Crystal & Symmetry & Case & Method & Remark & Result \\
\hline
C₈H₁₀BrN₃O₂ & Cc & - & r²SCAN+rVV10 & - & elastic shear modulus 7.4 GPa; E-modulus 19.9 GPa; Poisson coefficient 0.33; D_calc 1.88 g cm⁻³; bulk modulus 17.1 GPa; universal elastic anisotropy (AU) 3.2 \\
As5P & - & sheet, +1.5% biaxial strain in its plane & DFT (PBEsol) & without LO-TO splitting & maximum zone-center phonon frequency (no LO-TO splitting) 363 1/cm \\
PtSb₂ & Fm3̄m & - & DFT (PBEsol) & - & lowest q = 0 optical phonon frequency ν_opt (minus sign if imaginary) 112.5 1/cm \\
AgPRb₂Se₄ & P1̄ & - & r²SCAN+rVV10 & - & Rb 4p orbital occupancy per atom 6.0; barycentre of the filled part of the Rb 4p band referenced to the valence band edge Ev -10.74 eV; Ag 4d orbital occupancy per atom 9.9; barycentre of the filled part of the Ag 4d band referenced to the valence band edge Ev -3.15 eV; P 3p orbital occupancy per atom 2.9; Se 4p orbital occupancy per atom 4.7 \\
Ca₂NdO₆Ta & Pc & (010) slab & r2SCAN meta-GGA & - & specific surface energy 1.16 J m-2 \\
BFeNa₃O₇P & P2₁/m & - & r²SCAN+U & - & theoretical minimum vertical gap between the valence and conduction bands 2.24 eV \\
La₂MgO₆Ti & C2/m & +1.2% uniaxial deformation along [001] & r2SCAN meta-GGA & - & ΔE vs. the undeformed cell 1.485 meV atom⁻¹; σ_uniaxial (tensile > 0) 3.272 GPa \\
Zr5Fe4Co & P4/mmm & - & r2SCAN meta-GGA & - & theoretical VBM–CBM gap 0.00 eV \\